First-principles data

CoCu4In7 [Cmm2, No. 35] / r²SCAN / cell volume: 456.7 Å³ / number of atoms in the cell: 24
β-niobium subcarbide / r²SCAN / cell volume: 126.5 Å³ / number of atoms in the cell: 9
As3GaIn2 [P3m1, No. 156] / GGA-PBE / cell volume (Z = 1): 166.1 Å³ / volume per atom: 27.69 Å³
Pt2SrZn3 [Cmcm, No. 63] / PET-OMat-S (machine-learned potential) / cell volume (24 atoms): 468.0 Å³